{"compound": "PbKRbBr4", "space_group": "I4mm", "method": "r²SCAN+rVV10", "energy above hull [meV/atom]": 101, "cohesive energy [eV/atom]": 3.05, "density [g/cm³]": 3.76, "formation energy with spin-orbit coupling [eV/atom]": -1.466}
{"compound": "OsMg2Na3O6", "space_group": "C2/m", "method": "DFT (r2SCAN)", "energy above hull [meV/atom]": 0.0, "cohesive energy [eV/atom]": 4.73, "density [g/cm³]": 5.21, "formation energy with spin-orbit coupling [eV/atom]": -2.084}
{"compound": "C11H12N4O", "space_group": "C2/c", "method": "r²SCAN+rVV10", "energy above hull [meV/atom]": 155, "cohesive energy [eV/atom]": 4.96, "density [g/cm³]": 1.46}
{"compound": "La2PoO2", "space_group": "I4/mmm", "method": "DFT (r2SCAN)", "energy above hull [meV/atom]": 0.0, "cohesive energy [eV/atom]": 6.35, "density [g/cm³]": 7.44, "formation energy with spin-orbit coupling [eV/atom]": -3.160}